Task: estimate the PET-OMAD-S (machine-learned potential) result for β-Sn (I41/amd) (+1% biaxial strain in the (110) plane).
Answer: lowest optical phonon frequency at Γ (imaginary shown as negative) 40.84 cm-1